With r²SCAN, we obtain for Fe2MnAl(101) surface (#107) (terminated by half a layer of Mn over Fe) an average surface energy of the two slab faces of 2.14 J/m2 and a mean direction-averaged surface stress (tensile positive) of 1.8 N/m.
Calculations on CuGaCr4Se8 (#216) with HSE yield a calculated bandgap energy of 0.3 eV.